compound; space group; system; functional; remark; result; lab value
cubic Laves phase TmAl2; -; -; PET-OMat corrected by r2SCAN, by thermodynamic integration; -; "heat of fusion by a potential corrected by DFT 101.4 kJ/mol; volume change on melting (DFT-corrected potential) 12.2 %; melting temperature Tm 1915 K"; -
LiPtH2; R-3m; -; PET-MAD, harmonic (on a structure that the potential relaxed and DFT didn't); -; "MLIP ratio of the top to the bottom of the first phonon gap (1 if gapless) 1.14; EZP (ML potential) 140.6 meV per atom; vibrational entropy at 298 K by a learned potential 66.4 J/(mol K); MLIP harmonic CV(298 K) 52.8 J/(mol K)"; -
antifluorite Li2Se; Fm-3m; -; PBEsol; -; "mean linear expansion coefficient α at room temperature 23.28 ppm/°C; Grüneisen parameter at room temperature 1.204; constant-pressure heat capacity (Cp) at room temperature 66.75 J/(mol K); entropy at 298.15 K 75.00 J/(mol K)"; heat capacity 71.47 J/(mol K) (298.15 K), standard entropy 71.2 J/(mol K) (298 K)
TlInS2; I-4m2; -; a learned potential, harmonic, at constant volume, on a structure that the potential relaxed and DFT didn't; -; MLIP harmonic CV(298 K) 93.6 J/(mol K); -
KO3Br; R3m; -; PBEsol; -; "lowest zone-center optical phonon frequency (negative if imaginary) 99.36 1/cm; mean linear expansion coefficient α at room temperature 49.57 ppm/°C; linear thermal expansion coefficient perpendicular to the c axis at room temperature 70.83 ppm/°C; CTE ∥ c at room temperature 7.035 ppm/°C; Grüneisen parameter at room temperature 1.386; constant-pressure heat capacity (Cp) at room temperature 107.85 J/(mol K)"; heat capacity 105.2 J/(mol K) (298 K)
PrPdIn5; P4/mmm; -; PBEsol, quasi-harmonic to first order, at constant pressure, with the electrons' part, if any; -; constant-pressure heat capacity at room temperature calculated with PBEsol 177.1 J/(mol K); -
BaAg2S2; P-3m1; element: Ag; PBEsol, harmonic; -; "top-to-bottom frequency ratio of the lowest-lying gap in the PBEsol phonon spectrum (1 when there is no gap) 1.37; phonon zero-point energy (ZPE) with the PBEsol functional 24.2 meV per atom; harmonic lattice entropy at 298 K from PBEsol phonons 209.0 J/(mol K); harmonic lattice specific heat at 298 K computed with the PBEsol functional 119.5 J/(mol K); mean vibration frequency ⟨ω⟩ of silver atoms with the PBEsol functional 68 1/cm; one-dimensional root mean square displacement of silver atoms at 298 K (PBEsol) 0.142 Å"; -
Sc2BiSb; P4/mmm; -; PET-OMAD-S (machine-learned potential); -; "mean linear expansion coefficient α at room temperature 12.87 ppm/°C; Grüneisen parameter at room temperature 1.643; constant-pressure heat capacity (Cp) at room temperature 97.24 J/(mol K); entropy at 298.15 K 151.48 J/(mol K)"; -
La7Ge2As5; Cmmm; -; PBEsol, quasi-harmonic to first order, at constant pressure, with the electrons' part, if any; -; constant-pressure heat capacity at room temperature calculated with PBEsol 346 J/(mol K); -
β-LiPb; Pm-3m; -; PBEsol; -; "mean linear expansion coefficient α at room temperature 26.69 ppm/°C; Grüneisen parameter at room temperature 1.594; constant-pressure heat capacity (Cp) at room temperature 49.14 J/(mol K); entropy at 298.15 K 82.74 J/(mol K)"; -
HfTaCN; P4/mmm; -; PET-OMAD-S (machine-learned potential); -; entropy at 298.15 K 89.48 J/(mol K); -
NaCl-type RbH; -; -; PBEsol; doubtful; "mean linear expansion coefficient α at room temperature 37.50 ppm/°C; Grüneisen parameter at room temperature 1.127; constant-pressure heat capacity (Cp) at room temperature 40.60 J/(mol K); entropy at 298.15 K 62.86 J/(mol K)"; -